DFT results

Within PET-OMat-S (machine-learned potential), hexagonal Mo1 Ni1 Sn1 (space group P6<sub>3</sub>/mmc, no. 194) is found to have a cell volume V of 93.86 Å³ and a number of formula units Z of 2.